Simulation summary

[r2SCAN] Nb3RhN (#63): width of the hyperbolic frequency range = 0.00 eV, mean interband ε″ (800–2500 nm) = 55
[PBEsol] Na2ZnSiTe4 (#121), temperature: 300: PBEsol phonon thermal conductivity in the c direction at 300 K from the Boltzmann transport equation = 1.20 W/(m K)